Q: What does GGA-PBEsol give for Ni2AgGe [Fm-3m, cubic]?
A: The formation energy is -0.04 eV per atom.

Task: estimate the r2SCAN meta-GGA result for AuNbS2 [P6_3/mmc, hexagonal].
Answer: net magnetic moment μ 0.00 μB/atom